Simulation summary

HSE06 hybrid DFT predicts that TiAgZnIn (Cmm2, no. 35) has a unit cell volume of 140.4 Å³ and a number of formula units Z of 2.

SevenNet-0 (machine-learned potential) predicts that H₂HgSnO₄ (Pmc2₁, no. 26) has a unit cell volume (Z = 2) of 183.9 Å³.